Calculated properties

At the DFT (r2SCAN) level, Mg2HfZr3In2 [#69] shows a unit-cell volume of 693.8 Å³ and a number of formula units Z of 4.
According to DFT (r2SCAN), BaCr3S3 [#176] has a unit-cell volume of 287.0 Å³ and a number of atoms in the cell of 14.
According to DFT (PBEsol), Rb4Ta3NbO12 [#229] has a unit-cell volume (40 atoms) of 521.2 Å³.
At the DFT (LDA) level, beta-Pd3Mg shows a unit-cell volume of 57.79 Å³, a number of formula units Z of 1 and a volume per atom of 14.45 Å³.
According to hybrid DFT (HSE06), HgMg5Se4Te2 [P3m1] has a unit-cell volume (Z = 1) of 349.0 Å³ and a volume per atom of 29.08 Å³.
According to BEEF-vdW, Y6InBiC2 [Fm-3m] has a unit-cell volume of 951.4 Å³ and a number of formula units Z of 4.
At the SevenNet-0 (machine-learned potential) level, Sr4MgZn3Ge4 [#44] shows a unit-cell volume (24 atoms) of 623.3 Å³.
At the SevenNet-0+D3(BJ) (machine-learned potential) level, 1T-HfS2 [#164] shows a unit-cell volume of 64.30 Å³, a number of atoms in the cell of 3 and a volume per atom of 21.43 Å³.
According to PBE+U, KLiMn3O7 [#69] has a unit-cell volume of 1049 Å³ and a number of formula units Z of 8.
At the DFT (r2SCAN) level, NdPt2Zn3 [#191] shows a unit-cell volume (6 atoms) of 106.3 Å³.
At the DFT (LDA) level, dolomite-type SrMgC2O6 shows a unit-cell volume (hexagonal axes) of 328.7 Å³ and a number of formula units Z of 3.
At the r²SCAN+rVV10 level, CsNaRhCl6 [#149] shows a unit-cell volume of 288.4 Å³ and a number of formula units Z of 1.